r2SCAN gives FeGeN2 in P63/mmc, No. 194 a bulk modulus of 164 GPa.

r2SCAN gives Cu4HgSc in F-43m, No. 216 a bulk modulus of 132 GPa.

r2SCAN predicts that Ag2AlCaGa in Imm2, No. 44 has a bulk modulus of 64 GPa.

PBEsol gives GaPt6Ta in P4/mmm, No. 123 a bulk modulus of 263 GPa.